Simulation summary

With r2SCAN meta-GGA, we obtain for Cs1 F6 K1 Pb2 [No. 225] a net spin moment of 0.00 μ_B/atom. With r2SCAN meta-GGA, we obtain for Cs2ThUO6 [Fm-3m] a net spin moment of 0.00 μ_B/atom.